Crystal	Symmetry	Functional	Electron effective mass [m_e]
Cs₂AuH₅	I4mm	r²SCAN	0.87
LiUGeO₅	C2/c	r²SCAN+U	4.70